{"formula": "orthorhombic LaNi3Cu", "sg": "Imma, #74", "xc": "r2SCAN", "magnetic moment per formula unit [μB]": 0.2}
{"formula": "cubic Co22InB6", "sg": "Fm-3m, #225", "xc": "PBE", "remark": "another spin order may be lower", "magnetic moment per formula unit [μB]": 26.65}
{"formula": "1T-CrTe2", "xc": "AM05", "magnetic moment per formula unit [μB]": 2.4}
{"formula": "cubic BaVO3", "xc": "SCAN", "magnetic moment per formula unit [μB]": 1.0}